First-principles data

Formula; Space group; System; Method; Remark; ΔHf (EF = E_VBM + Eg/2) [eV]
MgCdSi2P4; I-4, No. 82; silicon vacancy (V_Si), 2d (0, 0.5, 0.75), growth limit minimizing the defect's ΔHf; r2SCAN with HSE06 band edges; further charges may be stable; 2.46
Sr3AlSb3; Cmce, No. 64; antimony self-interstitial (Sb_i), in the growth regime where the defect forms most readily; r2SCAN+rVV10 with HSE06 band edges; -; 1.94
AgHg2AlS4; I-42m, No. 121; lanthanum substitutional on mercury (La_Hg), in the growth regime where the defect forms most readily; r2SCAN with HSE06 band edges; -; 0.76
ZnSiAsP; Cc, No. 9; oxygen substitutional on arsenic (O_As), in the growth regime where the defect forms most readily; r2SCAN with HSE06 band edges; -; 2.27
AgCuCdGeSe4; I-4, No. 82; indium substitutional on cadmium (In_Cd), in the growth regime where the defect forms most readily; r2SCAN+rVV10 with HSE06 band edges; -; 0.25
AgCuHgGeS4; I-4, No. 82; silver vacancy (V_Ag), in the growth regime where the defect forms most readily; r2SCAN with HSE06 band edges; -; 0.48
Zn2TeSe; R3m, No. 160; selenium self-interstitial (Se_i), in the growth regime where the defect forms most readily; r2SCAN+rVV10 with HSE06 band edges; -; 2.38
21R-SiC; R3m, No. 160; phosphorus substitutional on carbon (P_C), at (0, 0, 0.13) on Wyckoff site 3a, growth optimized to form this defect; r2SCAN with HSE06 band edges; -; 1.41